MgZrGaAl (Pmmm); DFT-r2SCAN; interband contribution to ε_2 at 3 eV: 18; interband contribution to ε_2 at 5 eV: 11
ScIn2AlN4 (Amm2); PET-MAD-S 1.6 (machine-learned potential); bulk elastic modulus: 149 GPa
monolayer HfSe2 on TaN(100); r2SCAN+rVV10 with HSE06 band edges (remark: this method failed a lab check: a barrier's change between two contacts, against spectra); n-SBH: 0.18 eV; p-SBH: 0.956 eV
Tl2BiPuS4 (No. 10); r2SCAN+rVV10; E above hull: 0.0 meV/atom; cohesive energy of the solid: 3.92 eV atom⁻¹; crystallographic density D_x: 7.65 g/cc; formation enthalpy with spin-orbit coupling: -0.922 eV atom⁻¹
CdGa4As4S (No. 160), hydrogen interstitial, at the chemical potential limit most favorable to the defect; r2SCAN with HSE06 band edges; formation energy at the VBM for charge state +1: 1.18 eV; formation energy at the VBM for charge state -1: 2.97 eV
NbO2 (P21/c); r2SCAN + spin-orbit coupling (remark: The undoped crystal's own electrons and holes change the coefficient by 10 μV/K or more up to 10¹⁹ per cm³ at 600 K and up to 10²⁰ at 900 K, and the second set's often at heavier doping and lower temperature too. Those values, of which some even have their sign reversed, hang on the gap, and on giving electrons and holes the same relaxation time. r2SCAN usually makes a gap too narrow. HSE06 gives these bands a gap of 1.16 eV); undoped thermopower S at 300 K with relaxation time inversely proportional to the DOS: -631 μV/K; undoped thermopower S at 600 K with relaxation time inversely proportional to the DOS: -359 μV/K; undoped thermopower S at 900 K with relaxation time inversely proportional to the DOS: -266 μV/K
TiAg4 (No. 87); DFT-r2SCAN; critical temperature for antiferromagnetic order: 280 K; magnetic transition temperature from mean-field theory (MFT): 342 K; θ_CW: -403 K; magnon energy bandwidth: 197 meV; maximum spin-wave velocity: 94 km/s
BaZnCl4 (No. 60), holes; HSE06 + spin-orbit coupling; S at carrier concentration 1e+18 cm⁻³ and T = 900 K: 797 μV/K; S at carrier concentration 1e+19 cm⁻³ and T = 900 K: 599 μV/K; S at carrier concentration 1e+20 cm⁻³ and T = 900 K: 402 μV/K; S at carrier concentration 1e+21 cm⁻³ and T = 900 K: 214 μV/K
BaLaPd2Ga2 (No. 164); DFT-HSE06; bulk elastic modulus: 55 GPa
Rb2AgCoCl6 (No. 164); DFT-PBEsol; hole conductivity effective mass (directional harmonic mean): 2.859 m₀; Hill shear modulus: 5.98 GPa; Hill-averaged Young's modulus: 15.48 GPa; elastic stiffness coefficient c11: 27.88 GPa; elastic stiffness coefficient c12: 8.65 GPa
Cu2CdSiTe2S2 (No. 5); r2SCANh; magnetic moment: 0.00 μB per atom
KTa2W2N5 (No. 187); DFT-PBEsol; magnetic moment: 0.00 μB per atom
SrWN3 (No. 14); DD-RSH-CAM with spin-orbit coupling; calculated energy gap: 2.56 eV
Mg4La4BiSb3O2 (Amm2); MACE-MPA-0 (machine-learned potential); formation enthalpy: -1.38 eV atom⁻¹
Sc2S (No. 186); DFT-r2SCAN; formation enthalpy: -1.41 eV atom⁻¹
TlGd(PO4)2 (I-4m2); DFT-r2SCAN; modulus of the Gd atomic spin moment with SO coupling: 6.85 μB; total spin magnetic moment with spin-orbit coupling: 6.97 μB per formula unit